DFT results

Formula  Space group  Theory  Result
BiSc₆Se₂S₃  C2/m  DFT-r2SCAN  E_above_hull 77 meV atom⁻¹; cohesive energy Ec 5.13 eV per atom; D(EF) 0.42 per eV per atom; bare Sommerfeld coefficient 11.9 mJ/(mol K²); ρ 5.07 g/cm3; heat of formation with spin-orbit effects included -1.761 eV per atom
FeNi12Ge3  P4/mmm  DFT-r2SCAN  E_above_hull 9 meV atom⁻¹; cohesive energy Ec 4.72 eV per atom; D(EF) 0.50 per eV per atom; bare Sommerfeld coefficient 19.0 mJ/(mol K²); ρ 9.23 g/cm3
W₆MoCr  P4/mmm  DFT-r2SCAN  E_above_hull 73 meV atom⁻¹; cohesive energy Ec 7.04 eV per atom; D(EF) 0.50 per eV per atom; bare Sommerfeld coefficient 9.44 mJ/(mol K²); ρ 16.88 g/cm3; heat of formation with spin-orbit effects included 0.079 eV per atom
Sc₂ZrInN  P4/mmm  DFT-r2SCAN  E_above_hull 32 meV atom⁻¹; cohesive energy Ec 5.36 eV per atom; D(EF) 0.49 per eV per atom; bare Sommerfeld coefficient 5.80 mJ/(mol K²); ρ 5.77 g/cm3
Fe₂Rh₃Ir₃  Pmmm  DFT-r2SCAN  E_above_hull 31 meV atom⁻¹; cohesive energy Ec 5.98 eV per atom; D(EF) 0.85 per eV per atom; bare Sommerfeld coefficient 16.08 mJ/(mol K²); ρ 15.22 g/cm3; heat of formation with spin-orbit effects included -0.105 eV per atom
SrCu₃S₃  P6₃/m  DFT-r2SCAN  E_above_hull 45 meV atom⁻¹; cohesive energy Ec 4.04 eV per atom; D(EF) 0.34 per eV per atom; bare Sommerfeld coefficient 5.60 mJ/(mol K²); ρ 4.21 g/cm3
Rh2VSi  Cmcm  DFT-r2SCAN  E_above_hull 18 meV atom⁻¹; cohesive energy Ec 5.75 eV per atom; D(EF) 0.64 per eV per atom; bare Sommerfeld coefficient 6.04 mJ/(mol K²); ρ 8.83 g/cm3
SrCeNi₂Ge₄  Amm2  DFT-r2SCAN  E_above_hull 1 meV atom⁻¹; cohesive energy Ec 4.49 eV per atom; D(EF) 0.47 per eV per atom; bare Sommerfeld coefficient 8.80 mJ/(mol K²); ρ 6.89 g/cm3
Rb₅Hg₃F₁₂  P6̄2m  DFT-r2SCAN  E_above_hull 3 meV atom⁻¹; cohesive energy Ec 3.03 eV per atom; D(EF) 0.39 per eV per atom; bare Sommerfeld coefficient 18.6 mJ/(mol K²); ρ 5.31 g/cm3; heat of formation with spin-orbit effects included -2.243 eV per atom
ScMn₃P₂  C2/m  DFT-r2SCAN  E_above_hull 83 meV atom⁻¹; cohesive energy Ec 4.20 eV per atom; D(EF) 0.40 per eV per atom; bare Sommerfeld coefficient 5.70 mJ/(mol K²); ρ 5.49 g/cm3
CaAu2AlSi  I-4m2  DFT-r2SCAN  E_above_hull 69 meV atom⁻¹; cohesive energy Ec 4.00 eV per atom; D(EF) 0.36 per eV per atom; bare Sommerfeld coefficient 4.25 mJ/(mol K²); ρ 8.26 g/cm3; heat of formation with spin-orbit effects included -0.593 eV per atom
PdInSb  P4₂/mmc  DFT-r2SCAN  E_above_hull 41 meV atom⁻¹; cohesive energy Ec 3.41 eV per atom; D(EF) 0.32 per eV per atom; bare Sommerfeld coefficient 2.28 mJ/(mol K²); ρ 8.35 g/cm3; heat of formation with spin-orbit effects included -0.390 eV per atom